First-principles data

formula; space group; theory; result
Ge1 Hf4 N2; Cmcm; DFT-r2SCAN; "N 2p electron count per atom (filled states) 4.1; DOS-weighted average of E − E_F over occupied N 2p states -5.57 eV"
Ta2Rh9Cu; P4/mmm; DFT-r2SCAN; "Ta 5d electron count per atom (filled states) 3.7; DOS-weighted average of E − E_F over occupied Ta 5d states -3.32 eV; Rh 4d electron count per atom (filled states) 8.2; DOS-weighted average of E − E_F over occupied Rh 4d states -2.92 eV; Cu 3d electron count per atom (filled states) 9.7; DOS-weighted average of E − E_F over occupied Cu 3d states -2.60 eV"
La4 O12 Ti3; R-3; DFT-r2SCAN; "O 2p electron count per atom (filled states) 4.8; VBM-referenced center of mass of the occupied O 2p partial DOS -1.89 eV"
delafossite YbAgO2; -; DFT-r2SCAN; "Ag 4d electron count per atom (filled states) 9.7; VBM-referenced center of mass of the occupied Ag 4d partial DOS -3.04 eV; Yb 5d electron count per atom (filled states) 1.3; VBM-referenced center of mass of the occupied Yb 5d partial DOS -3.41 eV; Yb 4f electron count per atom (filled states) 13.1; VBM-referenced center of mass of the occupied Yb 4f partial DOS -1.56 eV"
Ir1 La2 O2 P2 Pd1; P-4m2; DFT-r2SCAN; "Pd 4d electron count per atom (filled states) 9.1; DOS-weighted average of E − E_F over occupied Pd 4d states -4.43 eV; P 3p electron count per atom (filled states) 3.6; DOS-weighted average of E − E_F over occupied P 3p states -4.60 eV; O 2p electron count per atom (filled states) 4.7; DOS-weighted average of E − E_F over occupied O 2p states -4.23 eV"
Ag2 Au8 V1; P-1; DFT-r2SCAN; "V 3d electron count per atom (filled states) 3.8; DOS-weighted average of E − E_F over occupied V 3d states -1.38 eV; Ag 4d electron count per atom (filled states) 9.9; DOS-weighted average of E − E_F over occupied Ag 4d states -4.63 eV; Au 5d electron count per atom (filled states) 9.8; DOS-weighted average of E − E_F over occupied Au 5d states -4.42 eV"
C8H15AlN4O8P2; P-1; r²SCAN+rVV10; "O 2p electron count per atom (filled states) 5.1; VBM-referenced center of mass of the occupied O 2p partial DOS -3.32 eV; N 2p electron count per atom (filled states) 3.7; VBM-referenced center of mass of the occupied N 2p partial DOS -6.11 eV; H 1s electron count per atom (filled states) 0.6; VBM-referenced center of mass of the occupied H 1s partial DOS -6.12 eV"
Ir1 Pt2 Rh1; Pmm2; DFT-r2SCAN; "Rh 4d electron count per atom (filled states) 8.2; DOS-weighted average of E − E_F over occupied Rh 4d states -3.12 eV; Ir 5d electron count per atom (filled states) 7.8; DOS-weighted average of E − E_F over occupied Ir 5d states -3.60 eV; Pt 5d electron count per atom (filled states) 8.9; DOS-weighted average of E − E_F over occupied Pt 5d states -3.84 eV"
YAc2MoO6; P21/c; r²SCAN+U; "Mo 4d electron count per atom (filled states) 4.0; VBM-referenced center of mass of the occupied Mo 4d partial DOS -2.57 eV; O 2p electron count per atom (filled states) 4.8; VBM-referenced center of mass of the occupied O 2p partial DOS -3.26 eV"
Cd5O4(OH)2; P-3m1; r²SCAN+rVV10; "Cd 4d electron count per atom (filled states) 9.9; VBM-referenced center of mass of the occupied Cd 4d partial DOS -6.65 eV; O 2p electron count per atom (filled states) 5.3; VBM-referenced center of mass of the occupied O 2p partial DOS -2.55 eV; H 1s electron count per atom (filled states) 0.3; VBM-referenced center of mass of the occupied H 1s partial DOS -6.47 eV"
K6BaCl8; Fm-3m; r²SCAN+rVV10; "K 3p electron count per atom (filled states) 6.0; VBM-referenced center of mass of the occupied K 3p partial DOS -10.85 eV; Ba 5p electron count per atom (filled states) 6.0; VBM-referenced center of mass of the occupied Ba 5p partial DOS -9.82 eV; Cl 3p electron count per atom (filled states) 5.8; VBM-referenced center of mass of the occupied Cl 3p partial DOS -0.44 eV"
Mg2PtGe2; C2/m; DFT-r2SCAN; "Pt 5d electron count per atom (filled states) 9.1; DOS-weighted average of E − E_F over occupied Pt 5d states -4.21 eV; Ge 4s electron count per atom (filled states) 1.6; DOS-weighted average of E − E_F over occupied Ge 4s states -9.04 eV; Ge 4p electron count per atom (filled states) 3.4; DOS-weighted average of E − E_F over occupied Ge 4p states -3.61 eV"